Simulation summary

Calculations on Sc<sub>4</sub>InN<sub>3</sub> (P6<sub>3</sub>/mmc, no. 194) with DFT (r2SCAN) yield a unit cell volume (Z = 2) of 227.0 Å³.